DFT results

Calculations on cubic Sr3Ni4Sn4 intermetallic (No. 217) with r2SCAN yield a μ_Sr of 0.03 μ_B and a μ_Ni of 0.41 μ_B.

Calculations on rhombohedral RbAc2US6 (rubidium actinium uranium sulfide) (No. 146) with r²SCAN+rVV10 yield a μ_U of 1.19 μ_B.

With r2SCAN, we obtain for hexagonal LaCo2Ge (lanthanum cobalt germanide) (No. 194) a μ_La of -0.12 μ_B and a μ_Co of 1.64 μ_B.

Calculations on rhombohedral HgMnF6 (mercury manganese fluoride) (No. 148) with r²SCAN+U yield a μ_Mn of 2.51 μ_B.